| Compound | Symmetry | Functional | Remark | Magnetic moment per formula unit [μB] |
|---|---|---|---|---|
| defect chalcopyrite mercury gallium telluride | - | r²SCAN | - | 0.00 |
| WMn | Cmmm, no. 65 | PBEsol | another spin order may be lower | 1.2 |
| Cs₂TlBiCl₆ | Fm3̄m, no. 225 | r²SCAN | - | 0.00 |
| TaIrCoNi | I4̄m2, no. 119 | PBEsol | another spin order may be lower | 0.85 |
| ScGa₂AlO₆ | Pna2₁, no. 33 | PBE0 | - | 0.00 |
| CoFeSe₄ | P2₁/c, no. 14 | r²SCAN | - | 1.00 |
| LuMoO4 | P2/c | r2SCANh | - | 0.00 |
| TiTaB2 | Pmc21 | PBEsol | - | 0.00 |
| Hf₂B₂O₇ | C2/m, no. 12 | PBE | - | 0.00 |
| BiInO₄ | P2/c, no. 13 | r2SCAN+rVV10 | - | 0.00 |
| Zr₇Pb₃C₄H₄ | R3̄m, no. 166 | PBEsol | - | 0.00 |
| Rb2VCl4 | Cmcm | r2SCAN+rVV10 | - | 0.00 |
| CrNb₃Se₆ | P6₃22, no. 182 | r²SCAN | - | 3.05 |
| Li₈LuScTi₄Te₁₃ | P3m1, no. 156 | r²SCAN | the magnetic order is undecided | 4.03 |
| Cs₂SnS₃ | Cmcm, no. 63 | r2SCAN+rVV10 | - | 0.00 |
| NaHSO4 | P1 | r²SCAN | - | 0.00 |
| Ca₃CuO₄ | Pmmm, no. 47 | r²SCAN | - | 0.00 |
| PbTiI₆ | C2/c, no. 15 | r2SCAN+rVV10 | - | 0.00 |
| Ga₂C₂ON₄ | P1, no. 1 | r2SCAN+rVV10 | - | 0.00 |
| HgGa₂Se₂S₂ | P4̄m2, no. 115 | r2SCAN+rVV10 | - | 0.00 |
| LuHfN₂ | R3̄m, no. 166 | r²SCAN | - | 0.00 |
| Ag₂Cr₂SnS₆ | C2, no. 5 | PBEsol | another spin order may be lower | 6.00 |
| L10 NiPt | - | r²SCAN | - | 1.26 |
| BaPd2In | Pmmn | r²SCAN | - | 0.00 |